DFT results

| formula | space group | case | theory | remark | formation energy [eV] |
|---|---|---|---|---|---|
| SnGeSi | I-4m2, no. 119 | neutral germanium vacancy, pure-element reservoirs, 30-atom supercell | LDA | doubtful: it includes the strain energy of another functional's geometry | 2.74 |
| NiGeP3 | Cc | neutral Ni vacancy, 30-atom cell, from the pure elements | r²SCAN | - | 2.11 |
| InAuCa | Pnma, no. 62 | neutral gold vacancy, Au-rich conditions | r²SCAN | - | 1.75 |
| In<sub>7</sub>NP<sub>6</sub> | Imm2, no. 44 | neutral phosphorus vacancy (site 2 of 3), pure-element reservoirs, 28-atom supercell | vdW-DF-C09 | doubtful: it includes the strain energy of another functional's geometry | 2.00 |
| Sb<sub>2</sub>AsS<sub>2</sub> | - | neutral antimony vacancy (3-fold site) in a sheet, pure-element reservoirs, 30-atom supercell | HSE06 | doubtful: it includes the strain energy of another functional's geometry | 2.27 |
| Ga<sub>7</sub>InP<sub>5</sub>As<sub>3</sub> | Cm, no. 8 | neutral arsenic vacancy (site 1 of 3), pure-element reservoirs, 32-atom supercell | r²SCAN | - | 3.51 |
| Cs2NaVO4 | P21/m | neutral Cs vacancy (7-fold site), 32-atom cell, from the pure elements | HSE06 | doubtful: it includes the strain energy of another functional's geometry | 4.85 |
| RhNb | P4/mmm, no. 123 | neutral niobium vacancy, Nb-rich conditions | r²SCAN | - | 2.10 |